With r²SCAN, we obtain for SrGeO3 (P212121) a maximum phonon frequency of 854 cm-1, a maximum ω_LO(Γ) of 854 cm-1, a centroid of the phonon DOS of 346 cm-1, a T_D derived from the average phonon frequency of 665 K, a largest gap in the phonon spectrum of 64 cm-1 and a vibrational zero-point energy of 64.4 meV/atom.

With r2SCAN+D3(BJ), we obtain for a neutral vacancy on the S sublattice (site 3 of 5) in Hf₂Zr₂NbS₁₀ (#164) (45 atoms per supercell) an avg. 1NN radial relaxation around the defect (+ outward, − inward) of 0.307 Å and a largest displacement magnitude among host-lattice atoms of 0.324 Å.

Calculations on Co at an interstitial site in a-Ti₃₃.₃₃O₆₆.₆₇ (⟨…⟩ over sites) with HSE06 (remark: this method missed its lab check; a learned potential made the glass) yield an unrelaxed charge transition level from E_VBM, +3 → +2 in the +3 geometry of 2.49 eV, a vertical transition level (+3 → +2), depth below the conduction band minimum of 1.75 eV, an unrelaxed charge transition level from E_VBM, +2 → +3 in the +2 geometry of 0.21 eV and a vertical transition level (+2 → +3), depth below the conduction band minimum of 4.03 eV.

Calculations on I4/mmm Ca4Bi2O(001) on I4/mmm Ba2ZnN2(001) with r2SCAN+rVV10 yield a work of separation W_sep of 0.71 J/m^2, a minimum distance across the interface d_min of 2.30 Å and an interface dipole potential step ΔV of 3.04 eV.

Calculations on Sc₄Zr₂Al₂SiC (#139) (uniaxial ε_[100] = -3.6%, ε_⊥ = 0) with MGGAC yield a N(E) within ~0.2 eV of E_F of 0.425 states/eV per atom.

Calculations on PuNi (#63) with r²SCAN yield an interband imaginary permittivity ε″ at 3 eV of 15 and an interband imaginary permittivity ε″ at 5 eV of 7.5.

With r2SCAN+rVV10, we obtain for Rb₂MgTlSb₂ (#72) a Mg–Sb nearest-neighbor distance of 2.93 Å, a Tl–Sb nearest-neighbor distance of 3.15 Å and a Rb–Tl nearest-neighbor distance of 3.75 Å.

With r²SCAN, we obtain for SrIrGa (#129) a bulk modulus of 45 GPa.

With r2SCAN+rVV10, we obtain for a Cu₃Sn(001)/BaCO₃(100) stack a minimum distance across the interface d_min of 2.22 Å and an interface dipole potential step ΔV of 1.04 eV.

With r2SCAN+rVV10, we obtain for C5H11Cl3GaN (P-1) a bulk modulus of 10 GPa.

Calculations on ThMn₂Si₂ (#139) (moments aligned ↑↑↓) with LDA yield a N(E) within ~0.4 eV of E_F of 0.795 states/eV per atom, a spin polarization ratio near the Fermi energy of -8.56 % and a maximum local spin moment of 1.568 μ_B. Experimentally, ThMn2Si2 (tetragonal, I4/mmm) has an ordered moment of 1.75 μB (for Mn).

Calculations on holes in Cu₂ZrSeS₂ (#12) with HSE06 + SOC yield a thermopower at 300 K for a doping level of 1e+18 cm⁻³ of 438 μV/K, a thermopower at 300 K for a doping level of 1e+19 cm⁻³ of 245 μV/K, a thermopower at 300 K for a doping level of 1e+20 cm⁻³ of 98 μV/K and a thermopower at 300 K for a doping level of 1e+21 cm⁻³ of 53 μV/K.

With PET-OMAD-S (machine-learned potential), we obtain for In₄NPAs₂ (#115) a Hill-averaged shear modulus G_H of 29.74 GPa, a Hill Young's modulus E_H of 78.16 GPa, a C11 of 124.1 GPa, a C12 of 34.73 GPa, a C13 of 55.57 GPa and a C33 of 92.09 GPa.

With r²SCAN, we obtain for WB₂ (#166) a CIELAB lightness L* of 73, a CIELAB a* of 5, a b* of 0.00 and a C* (CIELAB color) of 5.

With r2SCAN+rVV10, we obtain for Pb2CdO2Cl2 (C2/m) a cell volume per atom of 21.4 Å3/atom.

With r2SCAN+U, we obtain for MoF₃ (#167) a G of 20 GPa and an E of 48 GPa.